First-principles data

Within r²SCAN+rVV10, monoclinic TlHg5Cl11 (C2/m, no. 12) is found to have a single-crystal elastic constant C46 of -0.1 GPa. orthorhombic bismuth triborate was studied in DFT-r2SCAN, where its single-crystal elastic constant C11 equals 321 GPa, its single-crystal elastic constant C12 equals 58.5 GPa, its single-crystal elastic constant C13 equals 71.4 GPa, its single-crystal elastic constant C22 equals 315 GPa, its single-crystal elastic constant C23 equals 47.7 GPa and its single-crystal elastic constant C33 equals 350 GPa. Within DFT-r2SCAN, orthorhombic ZrCoAs (Pnma, no. 62) is found to have a single-crystal elastic constant C11 of 277 GPa, a single-crystal elastic constant C12 of 101 GPa, a single-crystal elastic constant C13 of 112 GPa, a single-crystal elastic constant C22 of 257 GPa, a single-crystal elastic constant C23 of 133 GPa and a single-crystal elastic constant C33 of 299 GPa. hexagonal MoRuGe (P-6m2, no. 187) was studied in DFT-r2SCAN, where its single-crystal elastic constant C11 equals 437 GPa, its single-crystal elastic constant C12 equals 271 GPa, its single-crystal elastic constant C13 equals 92.4 GPa, its single-crystal elastic constant C33 equals 485 GPa and its single-crystal elastic constant C44 equals 74.5 GPa. BaSiO3 (C2/c) was studied in DFT-r2SCAN, where its single-crystal elastic constant C44 equals 41.6 GPa, its single-crystal elastic constant C55 equals 43.0 GPa, its single-crystal elastic constant C66 equals 27.2 GPa, its single-crystal elastic constant C15 equals -2.8 GPa, its single-crystal elastic constant C25 equals 2.6 GPa and its single-crystal elastic constant C35 equals -4.0 GPa. Within r²SCAN+rVV10, 2H-niobium ditelluride is found to have a single-crystal elastic constant C11 of 105 GPa, a single-crystal elastic constant C12 of 33.8 GPa, a single-crystal elastic constant C13 of 13.0 GPa, a single-crystal elastic constant C33 of 31.0 GPa and a single-crystal elastic constant C44 of 13.3 GPa. Within DFT-r2SCAN, tetragonal CaHfRh2 (P4/mmm, no. 123) is found to have a single-crystal elastic constant C11 of 208 GPa, a single-crystal elastic constant C12 of 70.2 GPa, a single-crystal elastic constant C13 of 81.8 GPa, a single-crystal elastic constant C33 of 146 GPa, a single-crystal elastic constant C44 of 44.4 GPa and a single-crystal elastic constant C66 of 48.9 GPa. monoclinic Ti(AsO4)F (C2/c, no. 15) was studied in DFT-r2SCAN, where its single-crystal elastic constant C46 equals -5.2 GPa. hexagonal Hf3Zr3AlSb2 (P-62m, no. 189) was studied in DFT-r2SCAN, where its single-crystal elastic constant C11 equals 205 GPa, its single-crystal elastic constant C12 equals 90.7 GPa, its single-crystal elastic constant C13 equals 81.9 GPa, its single-crystal elastic constant C33 equals 151 GPa and its single-crystal elastic constant C44 equals 68.1 GPa. triclinic Y4NiMn3O12 (P-1, no. 2) was studied in r²SCAN+U, where its single-crystal elastic constant C24 equals -3.2 GPa, its single-crystal elastic constant C25 equals -0.6 GPa, its single-crystal elastic constant C26 equals -1.6 GPa, its single-crystal elastic constant C34 equals -1.3 GPa, its single-crystal elastic constant C35 equals 6.9 GPa and its single-crystal elastic constant C36 equals 15.7 GPa. monoclinic C5H5CuIN3O (C2/c, no. 15) was studied in r²SCAN+rVV10, where its single-crystal elastic constant C11 equals 44.7 GPa, its single-crystal elastic constant C12 equals 10.1 GPa, its single-crystal elastic constant C13 equals 13.9 GPa, its single-crystal elastic constant C22 equals 24.6 GPa, its single-crystal elastic constant C23 equals 12.2 GPa and its single-crystal elastic constant C33 equals 23.0 GPa. indium vanadate-III was studied in DFT-r2SCAN, where its single-crystal elastic constant C11 equals 216 GPa, its single-crystal elastic constant C12 equals 69.0 GPa, its single-crystal elastic constant C13 equals 77.4 GPa, its single-crystal elastic constant C22 equals 104 GPa, its single-crystal elastic constant C23 equals 41.8 GPa and its single-crystal elastic constant C33 equals 151 GPa.